{"formula": "Ni2Pt", "sg": "P-3m1", "xc": "PBEsol", "unit cell volume [Å³]": 36.84, "number of atoms in the cell": 3}
{"formula": "ZrSi", "sg": "Cmmm", "xc": "PET-OMat-S (machine-learned potential)", "unit-cell volume [Å³]": 72.78, "number of atoms in the cell": 4, "volume per atom [Å³]": 18.20}
{"formula": "Al₂PtMg", "sg": "#63", "xc": "r2SCAN", "unit cell volume [Å³]": 273.8, "number of atoms in the cell": 16}
{"formula": "RhScSi₃", "sg": "#65", "xc": "r2SCAN", "volume of the unit cell (20 atoms) [Å³]": 330.0}
{"formula": "In₂Se₃S₂", "sg": "#8", "xc": "rev-vdW-DF2", "conventional cell volume (14 atoms) [Å³]": 362.7}
{"formula": "Zn₃Cd₂S₃Se₂", "sg": "#160", "xc": "PBEsol", "unit cell volume (hexagonal axes, 30 atoms) [Å³]": 677.2}
{"formula": "zinc(II) selenide (ZnSe)", "sg": "#180", "xc": "PET-MAD-S 1.6+D3(BJ) (machine-learned potential)", "unit cell volume [Å³]": 121.4, "number of atoms in the cell": 6}
{"formula": "SrO2", "sg": "I4/mmm", "xc": "MS2", "cell volume (6 atoms) [Å³]": 83.76, "volume per atom [Å³]": 13.96}
{"formula": "CaGeO4", "sg": "P-1", "xc": "r2SCAN", "cell volume V [Å³]": 1074, "number of atoms in the cell": 72}
{"formula": "pyrite-type nickel disulphide", "sg": "#205", "xc": "PBE", "unit cell volume [Å³]": 177.4, "number of atoms in the cell": 12}
{"formula": "SnMn₃C", "sg": "#221", "xc": "MACE-MPA-0 (machine-learned potential)", "unit cell volume [Å³]": 62.07, "number of atoms in the cell": 5, "volume per atom [Å³]": 12.41}
{"formula": "Ta8Ag", "sg": "C2/m", "xc": "EAM (force field)", "unit cell volume [Å³]": 326.1, "number of formula units Z": 2}
{"formula": "KH2OBrCl2", "sg": "Pc", "xc": "MACE-MPA-0 (machine-learned potential)", "remark": "doubtful", "conventional cell volume [Å³]": 381.8, "number of atoms in the cell": 14}
{"formula": "CoZrLiGe", "sg": "#216", "xc": "r2SCAN", "volume of the unit cell [Å³]": 217.1, "number of atoms in the cell": 16, "volume per atom [Å³]": 13.57}
{"formula": "Pt₃Y", "sg": "#194", "xc": "r2SCAN", "volume of the unit cell [Å³]": 276.6, "number of atoms in the cell": 16}
{"formula": "L12 InPt₃", "sg": "#221", "xc": "PBE", "unit cell volume (4 atoms) [Å³]": 66.75, "volume per atom [Å³]": 16.69}
{"formula": "NiMn₆Ca₃As₆", "sg": "#1", "xc": "r2SCAN+rVV10", "unit cell volume [Å³]": 318.2, "number of atoms in the cell": 16}
{"formula": "MoCr7", "sg": "I4/mmm", "xc": "HSE06", "volume of the conventional unit cell [Å³]": 187.3, "number of formula units Z": 2}
{"formula": "lithium bismuthate (LiBiO₃)", "sg": "#167", "xc": "MACE-MPA-0+D3(BJ) (machine-learned potential)", "unit cell volume (hexagonal axes) [Å³]": 365.1, "number of formula units Z": 6, "volume per atom [Å³]": 12.17}
{"formula": "Al₈NiSc₂", "sg": "#123", "xc": "r2SCAN", "conventional cell volume (11 atoms) [Å³]": 180.6, "volume per atom [Å³]": 16.42}
{"formula": "Cr₂H₉N₃", "sg": "#35", "xc": "r2SCAN+rVV10", "unit cell volume [Å³]": 256.8, "number of formula units Z": 2}
{"formula": "Sc2TaFe2", "sg": "Cmmm", "xc": "r2SCAN+rVV10", "volume of the unit cell (Z = 2) [Å³]": 170.0, "volume per atom [Å³]": 17.00}
{"formula": "In₆CdZn₂Y₃", "sg": "#12", "xc": "HSE06", "unit cell volume [Å³]": 554.5, "number of formula units Z": 2}
{"formula": "Pt2Mo-type VNi2", "sg": "Immm", "xc": "HSE06", "unit-cell volume (6 atoms) [Å³]": 66.03}
{"formula": "AuY", "sg": "#63", "xc": "r2SCAN+SOC", "conventional cell volume [Å³]": 189.1, "number of atoms in the cell": 8}
{"formula": "Ni₅Ir", "sg": "#12", "xc": "PBEsol", "unit cell volume (12 atoms) [Å³]": 132.8}
{"formula": "GaInN₂", "sg": "#115", "xc": "LDA", "unit cell volume (4 atoms) [Å³]": 51.95}
{"formula": "ErNd₂Tl₃Se₆", "sg": "#12", "xc": "r2SCAN+rVV10", "unit cell volume [Å³]": 709.2, "number of atoms in the cell": 24}
{"formula": "AlPtLaSi₂", "sg": "#107", "xc": "BLYP", "unit-cell volume [Å³]": 205.7, "number of atoms in the cell": 10}
{"formula": "vanadium trichloride (VCl₃)", "sg": "#167", "xc": "LDA", "volume of the conventional unit cell (hexagonal axes) [Å³]": 455.6, "number of formula units Z": 6}
{"formula": "GaZn₂Lu₃", "sg": "#123", "xc": "HSE06", "cell volume [Å³]": 129.2, "number of formula units Z": 1, "volume per atom [Å³]": 21.54}
{"formula": "Mo₄NbSi", "sg": "#38", "xc": "HSE06", "unit cell volume [Å³]": 182.6, "number of atoms in the cell": 12}